First-principles data

- Nb2O5 (111) on a Sr3SiO (010) substrate: r²SCAN+rVV10 with HSE06 band edges valence-band offset (film minus the substrate) -3.79 eV, conduction-band offset (film minus the substrate) -0.37 eV
- cubic ZnS (110) on a CuBr (110) substrate: r²SCAN+rVV10 with HSE06 band edges (remark: not checked against measurements) valence-band offset (film minus the substrate) -0.97 eV, conduction-band offset (film minus the substrate) 0.25 eV